## AlCuSr2 [R3m, no. 160]
HSE06 hybrid DFT results
calculated VBM–CBM gap: 0.00 eV